We ran r²SCAN+rVV10 on C6H14Cl6N2Pt (R-3m) and found that its ΔHf is -0.38 eV atom⁻¹.
We ran DFT-r2SCAN on the Eu2H4Pd(100) surface (Pnma) (top layer a half-occupied layer of Eu2H2, then Eu, 3 H, Pd, Pd, 3 H, Eu and Eu2H2, from the bulk band edges) (remark: The ionisation energy lies outside the usual range, so it may be wrong) and found that its E_vac − E_CBM is 1.27 eV.
When YbBO3 (R-3c) (at 300 K) is calculated with DFT-r2SCAN, the κph is 5.5 W m⁻¹ K⁻¹, the kL (no isotope scattering) is 5.7 W m⁻¹ K⁻¹, the lattice thermal conductivity of a polycrystal with 100 nm grains is 3.9 W m⁻¹ K⁻¹, the phonon thermal diffusivity Dph is 2.3 mm²/s, the heat capacity at constant volume (Cv) is 2.40 MJ/(m³ K) and the heat-capacity-weighted anharmonic linewidth (% of frequency) is 2.0.
We ran DFT-r2SCAN on Al2CuPd5 (Pbam) and found that its stiffness coefficient c44 is 88.2 GPa, its stiffness coefficient c55 is 77.1 GPa and its stiffness coefficient c66 is 31.8 GPa.